Simulation summary

YCu2Si2 (P4/nmm) was studied in r2SCAN, where its Y 4d electron count per atom (filled states) equals 2.3, its centroid of the occupied Y 4d PDOS (E_F = 0) equals -2.92 eV, its Cu 3d electron count per atom (filled states) equals 9.7, its centroid of the occupied Cu 3d PDOS (E_F = 0) equals -4.06 eV, its Si 3p electron count per atom (filled states) equals 3.2 and its centroid of the occupied Si 3p PDOS (E_F = 0) equals -3.69 eV. (O2)Al2F8 (C2) was studied in r2SCAN+rVV10, where its calculated min. direct gap equals 2.00 eV. Hf3ZrN2 (C2/m) was studied in PBEsol, where its G-modulus equals 79 GPa and its E-modulus equals 205 GPa. Within r2SCAN, Lu2ZnO4 (C2/m) is found to have an energy above the convex hull of 79 meV atom⁻¹, a cohesive energy of 6.22 eV atom⁻¹ and a density of 8.57 g cm⁻³.